* a-Si0.59Al0.29Y0.07Ti0.05OxNy (N/(N+O) = 0.28): HSE06 (remark: a learned potential made the glass) computed bandgap energy with band tails included 3.777 eV
* amorphous ZnSnO3: r2SCAN (remark: a learned potential made the glass) computed energy gap including localized tail states 1.29 eV
* a-Si0.91Mg0.09O1.91: HSE06 (remark: a learned potential made the glass) computed bandgap energy with band tails included 5.868 eV